Calculated properties

formula; space group; theory; remark; result
monoclinic K₂Ag₄S₃; C2/m; HSE06 + spin-orbit coupling; -; "undoped electrical conductivity over relaxation time along the best-conducting direction at 600 K 0.0014 ×10¹⁸ per Ω m s; undoped electrical conductivity over relaxation time along the best-conducting direction at 900 K 0.042 ×10¹⁸ per Ω m s; intrinsic conductivity per relaxation time σ/τ at 600 K along the second most conductive axis 0.00061 ×10¹⁸ per Ω m s; intrinsic conductivity per relaxation time σ/τ at 900 K along the second most conductive axis 0.018 ×10¹⁸ per Ω m s; undoped conductivity-to-relaxation-time ratio in the third most conductive principal direction at 600 K 0.00038 ×10¹⁸ per Ω m s; undoped conductivity-to-relaxation-time ratio in the third most conductive principal direction at 900 K 0.010 ×10¹⁸ per Ω m s"
hexagonal LaPdP; P6₃/mmc; r2SCAN + spin-orbit coupling; The undoped crystal's own electrons and holes change the coefficient by 10 μV/K or more up to 10²⁰ per cm³ at 300 K, up to 10²¹ at 600 K and up to 10²¹ at 900 K, and the second set's often at heavier doping and lower temperature too. Those values, of which some even have their sign reversed, hang on the overlap, and on giving electrons and holes the same relaxation time. r2SCAN can close a real gap. HSE06 gives these bands no gap; "intrinsic conductivity normalised by the relaxation time τ at 300 K 63 ×10¹⁸ per Ω m s; intrinsic conductivity normalised by the relaxation time τ at 600 K 65 ×10¹⁸ per Ω m s; intrinsic conductivity normalised by the relaxation time τ at 900 K 68 ×10¹⁸ per Ω m s"
orthorhombic Ca₂ZnBi₂; Cmc2₁; r2SCAN + spin-orbit coupling; The undoped crystal's own electrons and holes change the coefficient by 10 μV/K or more up to 10¹⁹ per cm³ at 300 K, up to 10²⁰ at 600 K and up to 10²⁰ at 900 K, and the second set's often at heavier doping and lower temperature too. Those values, of which some even have their sign reversed, hang on the overlap, and on giving electrons and holes the same relaxation time. r2SCAN can close a real gap. HSE06 gives these bands no gap; "intrinsic conductivity normalised by the relaxation time τ at 300 K 5.7 ×10¹⁸ per Ω m s; intrinsic conductivity normalised by the relaxation time τ at 600 K 7.2 ×10¹⁸ per Ω m s; intrinsic conductivity normalised by the relaxation time τ at 900 K 9.4 ×10¹⁸ per Ω m s"
orthorhombic Ba₂MgP₂; Ibam; HSE06 + spin-orbit coupling; -; "σ_aa/τ at zero doping and T = 600 K 7.5e-06 ×10¹⁸ per Ω m s; σ_aa/τ at zero doping and T = 900 K 0.0010 ×10¹⁸ per Ω m s; intrinsic σ/τ along b at 600 K 1.3e-05 ×10¹⁸ per Ω m s; intrinsic σ/τ along b at 900 K 0.0017 ×10¹⁸ per Ω m s; undoped electrical conductivity over relaxation time along the c axis at 600 K 2.5e-05 ×10¹⁸ per Ω m s; undoped electrical conductivity over relaxation time along the c axis at 900 K 0.0033 ×10¹⁸ per Ω m s"
BeP2; C2/c; HSE06 + spin-orbit coupling; -; "undoped electrical conductivity over relaxation time along the best-conducting direction at 900 K 0.00097 ×10¹⁸ per Ω m s; intrinsic conductivity per relaxation time σ/τ at 900 K along the second most conductive axis 0.00096 ×10¹⁸ per Ω m s; undoped conductivity-to-relaxation-time ratio in the third most conductive principal direction at 900 K 0.00088 ×10¹⁸ per Ω m s"
orthorhombic Ag₂CdSiS₄; Pmn2₁; r2SCAN + spin-orbit coupling; -; intrinsic conductivity normalised by the relaxation time τ at 900 K 0.00046 ×10¹⁸ per Ω m s
orthorhombic Sr₃AlSb₃; Cmce; r2SCAN + spin-orbit coupling; The undoped crystal's own electrons and holes change the coefficient by 10 μV/K or more up to 10¹⁹ per cm³ at 900 K, and the second set's often at heavier doping and lower temperature too. Those values hang on the gap, and on giving electrons and holes the same relaxation time. r2SCAN usually makes a gap too narrow. HSE06 gives these bands a gap of 0.83 eV; "undoped electrical conductivity over relaxation time along the c axis at 300 K 4.3e-06 ×10¹⁸ per Ω m s; undoped electrical conductivity over relaxation time along the c axis at 600 K 0.0071 ×10¹⁸ per Ω m s; undoped electrical conductivity over relaxation time along the c axis at 900 K 0.11 ×10¹⁸ per Ω m s"
orthorhombic ordered GeTe₀.₂₅Se₀.₇₅; Pmn2₁; HSE06 + spin-orbit coupling; -; "intrinsic conductivity normalised by the relaxation time τ at 600 K 0.0043 ×10¹⁸ per Ω m s; intrinsic conductivity normalised by the relaxation time τ at 900 K 0.11 ×10¹⁸ per Ω m s"
Sn5TeSe4; C2/m; HSE06 + spin-orbit coupling; -; "undoped conductivity-to-relaxation-time ratio in the third most conductive principal direction at 300 K 0.28 ×10¹⁸ per Ω m s; undoped conductivity-to-relaxation-time ratio in the third most conductive principal direction at 600 K 2.9 ×10¹⁸ per Ω m s; undoped conductivity-to-relaxation-time ratio in the third most conductive principal direction at 900 K 7.8 ×10¹⁸ per Ω m s"
tetragonal Sr₂CaBN₃; P4/mmm; HSE06 + spin-orbit coupling; -; "σ_aa/τ at zero doping and T = 900 K 0.00020 ×10¹⁸ per Ω m s; undoped electrical conductivity over relaxation time along the c axis at 900 K 0.00023 ×10¹⁸ per Ω m s"
TiGeTe6; C2/m; HSE06 + spin-orbit coupling; -; "undoped conductivity-to-relaxation-time ratio in the third most conductive principal direction at 300 K 4.9e-05 ×10¹⁸ per Ω m s; undoped conductivity-to-relaxation-time ratio in the third most conductive principal direction at 600 K 0.016 ×10¹⁸ per Ω m s; undoped conductivity-to-relaxation-time ratio in the third most conductive principal direction at 900 K 0.14 ×10¹⁸ per Ω m s"
α-LaS2; P21/c; r2SCAN + spin-orbit coupling; The undoped crystal's own electrons and holes change the coefficient by 10 μV/K or more up to 10¹⁸ per cm³ at 900 K, and the second set's often at heavier doping and lower temperature too. Those values hang on the gap, and on giving electrons and holes the same relaxation time. r2SCAN usually makes a gap too narrow. HSE06 gives these bands a gap of 1.33 eV; "undoped electrical conductivity over relaxation time along the best-conducting direction at 600 K 0.0012 ×10¹⁸ per Ω m s; undoped electrical conductivity over relaxation time along the best-conducting direction at 900 K 0.043 ×10¹⁸ per Ω m s; intrinsic conductivity per relaxation time σ/τ at 600 K along the second most conductive axis 0.00093 ×10¹⁸ per Ω m s; intrinsic conductivity per relaxation time σ/τ at 900 K along the second most conductive axis 0.034 ×10¹⁸ per Ω m s; undoped conductivity-to-relaxation-time ratio in the third most conductive principal direction at 600 K 0.00035 ×10¹⁸ per Ω m s; undoped conductivity-to-relaxation-time ratio in the third most conductive principal direction at 900 K 0.012 ×10¹⁸ per Ω m s"
monoclinic Bi₂Te₂S; P2₁/m; HSE06 + spin-orbit coupling; -; "undoped electrical conductivity over relaxation time along the best-conducting direction at 300 K 0.29 ×10¹⁸ per Ω m s; undoped electrical conductivity over relaxation time along the best-conducting direction at 600 K 4.4 ×10¹⁸ per Ω m s; undoped electrical conductivity over relaxation time along the best-conducting direction at 900 K 15 ×10¹⁸ per Ω m s; intrinsic conductivity per relaxation time σ/τ at 300 K along the second most conductive axis 0.075 ×10¹⁸ per Ω m s; intrinsic conductivity per relaxation time σ/τ at 600 K along the second most conductive axis 0.99 ×10¹⁸ per Ω m s; intrinsic conductivity per relaxation time σ/τ at 900 K along the second most conductive axis 2.9 ×10¹⁸ per Ω m s"
tetragonal MgHg₂CdTe₄; I4̄2m; HSE06 + spin-orbit coupling; -; "intrinsic conductivity normalised by the relaxation time τ at 600 K 0.00082 ×10¹⁸ per Ω m s; intrinsic conductivity normalised by the relaxation time τ at 900 K 0.023 ×10¹⁸ per Ω m s"
orthorhombic BaYAuTe₂Se; Cmcm; r2SCAN + spin-orbit coupling; The undoped crystal's own electrons and holes change the coefficient by 10 μV/K or more up to 10¹⁸ per cm³ at 900 K, and the second set's often at heavier doping and lower temperature too. Those values hang on the gap, and on giving electrons and holes the same relaxation time. r2SCAN usually makes a gap too narrow. HSE06 gives these bands a gap of 1.18 eV; "σ_aa/τ at zero doping and T = 600 K 0.0011 ×10¹⁸ per Ω m s; σ_aa/τ at zero doping and T = 900 K 0.035 ×10¹⁸ per Ω m s; intrinsic σ/τ along b at 600 K 0.00043 ×10¹⁸ per Ω m s; intrinsic σ/τ along b at 900 K 0.014 ×10¹⁸ per Ω m s; undoped electrical conductivity over relaxation time along the c axis at 600 K 0.00035 ×10¹⁸ per Ω m s; undoped electrical conductivity over relaxation time along the c axis at 900 K 0.011 ×10¹⁸ per Ω m s"
BaZn2P2; I4/mmm; HSE06 + spin-orbit coupling; -; "σ_aa/τ at zero doping and T = 300 K 3.9e-05 ×10¹⁸ per Ω m s; σ_aa/τ at zero doping and T = 600 K 0.020 ×10¹⁸ per Ω m s; σ_aa/τ at zero doping and T = 900 K 0.23 ×10¹⁸ per Ω m s; undoped electrical conductivity over relaxation time along the c axis at 300 K 4.1e-05 ×10¹⁸ per Ω m s; undoped electrical conductivity over relaxation time along the c axis at 600 K 0.017 ×10¹⁸ per Ω m s; undoped electrical conductivity over relaxation time along the c axis at 900 K 0.15 ×10¹⁸ per Ω m s"
monoclinic Rb₂TeSe₄; C2/m; r2SCAN + spin-orbit coupling; The undoped crystal's own electrons and holes change the coefficient by 10 μV/K or more up to 10¹⁸ per cm³ at 900 K, and the second set's often at heavier doping and lower temperature too. Those values hang on the gap, and on giving electrons and holes the same relaxation time. r2SCAN usually makes a gap too narrow. HSE06 gives these bands a gap of 1.62 eV; "undoped electrical conductivity over relaxation time along the best-conducting direction at 600 K 0.00043 ×10¹⁸ per Ω m s; undoped electrical conductivity over relaxation time along the best-conducting direction at 900 K 0.034 ×10¹⁸ per Ω m s; intrinsic conductivity per relaxation time σ/τ at 600 K along the second most conductive axis 0.00012 ×10¹⁸ per Ω m s; intrinsic conductivity per relaxation time σ/τ at 900 K along the second most conductive axis 0.0075 ×10¹⁸ per Ω m s; undoped conductivity-to-relaxation-time ratio in the third most conductive principal direction at 600 K 0.00011 ×10¹⁸ per Ω m s; undoped conductivity-to-relaxation-time ratio in the third most conductive principal direction at 900 K 0.0070 ×10¹⁸ per Ω m s"
triclinic Li₆Nb₂O₇; P1̄; r2SCAN + spin-orbit coupling; The undoped crystal's own electrons and holes change the coefficient by 10 μV/K or more up to 10¹⁹ per cm³ at 600 K and up to 10²⁰ at 900 K, and the second set's often at heavier doping and lower temperature too. Those values hang on the gap, and on giving electrons and holes the same relaxation time. r2SCAN usually makes a gap too narrow. HSE06 gives these bands a gap of 1.28 eV; "undoped electrical conductivity over relaxation time along the best-conducting direction at 300 K 0.0018 ×10¹⁸ per Ω m s; undoped electrical conductivity over relaxation time along the best-conducting direction at 600 K 0.30 ×10¹⁸ per Ω m s; undoped electrical conductivity over relaxation time along the best-conducting direction at 900 K 2.1 ×10¹⁸ per Ω m s; intrinsic conductivity per relaxation time σ/τ at 300 K along the second most conductive axis 0.00063 ×10¹⁸ per Ω m s; intrinsic conductivity per relaxation time σ/τ at 600 K along the second most conductive axis 0.10 ×10¹⁸ per Ω m s; intrinsic conductivity per relaxation time σ/τ at 900 K along the second most conductive axis 0.64 ×10¹⁸ per Ω m s"
orthorhombic MgNb₂O₄; Pbcm; r2SCAN + spin-orbit coupling; -; "σ_aa/τ at zero doping and T = 900 K 0.00091 ×10¹⁸ per Ω m s; intrinsic σ/τ along b at 900 K 0.00093 ×10¹⁸ per Ω m s; undoped electrical conductivity over relaxation time along the c axis at 900 K 0.00093 ×10¹⁸ per Ω m s"
4H-SnSe₂; -; r2SCAN + spin-orbit coupling; The undoped crystal's own electrons and holes change the coefficient by 10 μV/K or more up to 10¹⁸ per cm³ at 600 K and up to 10¹⁹ at 900 K, and the second set's often at heavier doping and lower temperature too. Those values, of which some even have their sign reversed, hang on the gap, and on giving electrons and holes the same relaxation time. r2SCAN usually makes a gap too narrow. HSE06 gives these bands a gap of 1.03 eV; "σ_aa/τ at zero doping and T = 600 K 0.019 ×10¹⁸ per Ω m s; σ_aa/τ at zero doping and T = 900 K 0.34 ×10¹⁸ per Ω m s; undoped electrical conductivity over relaxation time along the c axis at 600 K 0.017 ×10¹⁸ per Ω m s; undoped electrical conductivity over relaxation time along the c axis at 900 K 0.26 ×10¹⁸ per Ω m s"
tetragonal Ba₅Bi₂OSe; P4/mmm; HSE06 + spin-orbit coupling; -; "σ_aa/τ at zero doping and T = 300 K 0.00028 ×10¹⁸ per Ω m s; σ_aa/τ at zero doping and T = 600 K 0.054 ×10¹⁸ per Ω m s; σ_aa/τ at zero doping and T = 900 K 0.39 ×10¹⁸ per Ω m s; undoped electrical conductivity over relaxation time along the c axis at 300 K 2.9e-05 ×10¹⁸ per Ω m s; undoped electrical conductivity over relaxation time along the c axis at 600 K 0.0052 ×10¹⁸ per Ω m s; undoped electrical conductivity over relaxation time along the c axis at 900 K 0.037 ×10¹⁸ per Ω m s"
As2S5; C2/c; r2SCAN + spin-orbit coupling; -; intrinsic conductivity normalised by the relaxation time τ at 900 K 0.0011 ×10¹⁸ per Ω m s
orthorhombic Ag₂SnTe₂S; Cmc2₁; HSE06 + spin-orbit coupling; -; "intrinsic conductivity normalised by the relaxation time τ at 300 K 0.00011 ×10¹⁸ per Ω m s; intrinsic conductivity normalised by the relaxation time τ at 600 K 0.038 ×10¹⁸ per Ω m s; intrinsic conductivity normalised by the relaxation time τ at 900 K 0.30 ×10¹⁸ per Ω m s"
tetragonal Ag₃AsSe₄; I4̄2m; r2SCAN + spin-orbit coupling; The undoped crystal's own electrons and holes change the coefficient by 10 μV/K or more up to 10¹⁹ per cm³ at 300 K, up to 10²⁰ at 600 K and up to 10²⁰ at 900 K, and the second set's often at heavier doping and lower temperature too. Those values, of which some even have their sign reversed, hang on the gap, and on giving electrons and holes the same relaxation time. r2SCAN usually makes a gap too narrow. HSE06 gives these bands a gap of 0.56 eV; "σ_aa/τ at zero doping and T = 300 K 0.47 ×10¹⁸ per Ω m s; σ_aa/τ at zero doping and T = 600 K 1.5 ×10¹⁸ per Ω m s; σ_aa/τ at zero doping and T = 900 K 3.4 ×10¹⁸ per Ω m s; undoped electrical conductivity over relaxation time along the c axis at 300 K 0.40 ×10¹⁸ per Ω m s; undoped electrical conductivity over relaxation time along the c axis at 600 K 1.4 ×10¹⁸ per Ω m s; undoped electrical conductivity over relaxation time along the c axis at 900 K 2.9 ×10¹⁸ per Ω m s"
monoclinic Cu₂CdSnSe₂S₂; C2; r2SCAN + spin-orbit coupling; The undoped crystal's own electrons and holes change the coefficient by 10 μV/K or more up to 10¹⁹ per cm³ at 300 K, up to 10²⁰ at 600 K and up to 10²⁰ at 900 K, and the second set's often at heavier doping and lower temperature too. Those values, of which some even have their sign reversed, hang on the gap, and on giving electrons and holes the same relaxation time. r2SCAN usually makes a gap too narrow. HSE06 gives these bands a gap of 0.83 eV; "undoped conductivity-to-relaxation-time ratio in the third most conductive principal direction at 300 K 0.13 ×10¹⁸ per Ω m s; undoped conductivity-to-relaxation-time ratio in the third most conductive principal direction at 600 K 0.88 ×10¹⁸ per Ω m s; undoped conductivity-to-relaxation-time ratio in the third most conductive principal direction at 900 K 2.1 ×10¹⁸ per Ω m s"
tetragonal Ag₂CuPS₄; I4̄; r2SCAN + spin-orbit coupling; -; "σ_aa/τ at zero doping and T = 900 K 0.0012 ×10¹⁸ per Ω m s; undoped electrical conductivity over relaxation time along the c axis at 900 K 0.00094 ×10¹⁸ per Ω m s"
Rb4OBr2; I4/mmm; HSE06 + spin-orbit coupling; -; "σ_aa/τ at zero doping and T = 900 K 0.00034 ×10¹⁸ per Ω m s; undoped electrical conductivity over relaxation time along the c axis at 900 K 0.00020 ×10¹⁸ per Ω m s"
rhombohedral Sb₂Te₂S; R3̄m; HSE06 + spin-orbit coupling; -; "intrinsic conductivity normalised by the relaxation time τ at 300 K 0.015 ×10¹⁸ per Ω m s; intrinsic conductivity normalised by the relaxation time τ at 600 K 0.20 ×10¹⁸ per Ω m s; intrinsic conductivity normalised by the relaxation time τ at 900 K 0.74 ×10¹⁸ per Ω m s"
tetragonal Zn₂GeTe₄; I4̄2m; HSE06 + spin-orbit coupling; -; "intrinsic conductivity normalised by the relaxation time τ at 600 K 0.00074 ×10¹⁸ per Ω m s; intrinsic conductivity normalised by the relaxation time τ at 900 K 0.025 ×10¹⁸ per Ω m s"
beta′-Mg₉Si₅; -; r2SCAN + spin-orbit coupling; The undoped crystal's own electrons and holes change the coefficient by 10 μV/K or more up to 10¹⁹ per cm³ at 300 K, up to 10¹⁹ at 600 K and up to 10²⁰ at 900 K, and the second set's often at heavier doping and lower temperature too. Those values, of which some even have their sign reversed, hang on the gap, and on giving electrons and holes the same relaxation time. r2SCAN usually makes a gap too narrow. HSE06 gives these bands a gap of 0.17 eV; "σ_aa/τ at zero doping and T = 300 K 0.39 ×10¹⁸ per Ω m s; σ_aa/τ at zero doping and T = 600 K 1.9 ×10¹⁸ per Ω m s; σ_aa/τ at zero doping and T = 900 K 4.3 ×10¹⁸ per Ω m s; undoped electrical conductivity over relaxation time along the c axis at 300 K 0.95 ×10¹⁸ per Ω m s; undoped electrical conductivity over relaxation time along the c axis at 600 K 5.2 ×10¹⁸ per Ω m s; undoped electrical conductivity over relaxation time along the c axis at 900 K 13 ×10¹⁸ per Ω m s"
Janus SnSeS; -; r2SCAN + spin-orbit coupling; The undoped crystal's own electrons and holes change the coefficient by 10 μV/K or more up to 10¹⁸ per cm³ at 900 K, and the second set's often at heavier doping and lower temperature too. Those values hang on the gap, and on giving electrons and holes the same relaxation time. r2SCAN usually makes a gap too narrow. HSE06 gives these bands a gap of 1.48 eV; "intrinsic conductivity normalised by the relaxation time τ at 600 K 0.00034 ×10¹⁸ per Ω m s; intrinsic conductivity normalised by the relaxation time τ at 900 K 0.024 ×10¹⁸ per Ω m s"
tetragonal BaU₂O₇; I4₁/amd; r2SCAN + spin-orbit coupling; The holes are so heavy that they may hop rather than move in bands, which the calculation assumes; intrinsic conductivity normalised by the relaxation time τ at 900 K 3.8e-05 ×10¹⁸ per Ω m s